Calculated properties

DFT-LDA gives HfFe5 [F-43m] a net moment of 10.37 μB per formula unit.
r2SCAN meta-GGA predicts that CoAs2O6 [P-31m] has a net moment of 0.00 μB per formula unit.
r2SCAN meta-GGA predicts that AlAc2P3 [Pnma, No. 62] has a net moment of 0.00 μB per formula unit.
r2SCAN meta-GGA gives Mo2W5Ge2 [I4/mmm, No. 139] a net moment of 0.00 μB per formula unit.